Calculated properties

formula, space group, functional, ΔE(VB1–VB2) [eV]
monoclinic C₈H₆O₅Pb, P2₁/c, r2SCAN+rVV10, 0.00
monoclinic C₈H₇BrO₃, C2/c, r2SCAN+rVV10, 0.00
Li2Ti2NiPdGa2, P-4m2, r²SCAN, 0.27
hexagonal WMo₂Se₆, P6̄m2, r2SCAN+rVV10, 0.21
rhombohedral ordered Mg₀.₅Cd₀.₅In₂S₄, R3m, r²SCAN, 0.00
trigonal HoYCBr₂, P3m1, r2SCAN+rVV10, 0.00
triclinic C₇H₁₀AgN₃O₃, P1̄, r2SCAN+rVV10, 0.42
monoclinic TlPrP₂Se₆, P2₁/c, r2SCAN+rVV10, 0.00
monoclinic Th₃As₂N₂, C2/m, r²SCAN, 0.15
rhombohedral CsLi₂HoI₆, R3̄, r2SCAN+rVV10, 0.00
triclinic Bi₃NbO₇, P1̄, r²SCAN, 0.30
triclinic C₁₀H₁₀ClCrNO₃, P1̄, r2SCAN+rVV10, 0.03
cubic Fr₂ScInF₆, Fm3̄m, r²SCAN, 2.83
tetragonal Ca₄BiAsO, I4mm, r²SCAN, 0.00
monoclinic Sn₄GeSe₆, Cc, r2SCAN+rVV10, 0.08
tetragonal Ba₃Hf₂Se₇, I4/mmm, r2SCAN+rVV10, 0.04
orthorhombic Ag₅PSe₄Br₂, Amm2, r2SCAN+rVV10, 0.08
half-Heusler DyPtSb, -, r²SCAN, 0.00
orthorhombic CsLi₃Y₂S₅, Cmcm, r²SCAN, 0.00
orthorhombic Ba(NO₃)Cl, Pnma, r²SCAN, 0.00
monoclinic Na₂BiSbS₄, P2/m, r²SCAN, 0.38
rhombohedral ordered K₂Se₀.₅S₀.₅, R3̄m, r2SCAN+rVV10, 0.00
Sr2CaV2O8, R-3m, r²SCAN, 0.00
monoclinic SrTeS₃, P2₁/m, r2SCAN+rVV10, 0.60
orthorhombic C₅H₃NI₂, Fmm2, r2SCAN+rVV10, 0.85
rhombohedral bismuth scandate, R3c, r²SCAN, 0.00
monoclinic C₈H₁₄N₂O₅, Cc, r2SCAN+rVV10, 0.15
monoclinic Cs₃Rb₂KI₆, C2/m, r2SCAN+rVV10, 0.00
monoclinic K₂In₂GeO₆, C2/m, r²SCAN, 0.05
monoclinic C₃₄H₂₂S₄, C2/m, r2SCAN+rVV10, 0.58
Cd2ZnS3, Imm2, r²SCAN, 0.00
C16H26Cl2N4O4Pt, P-1, r2SCAN+rVV10, 0.14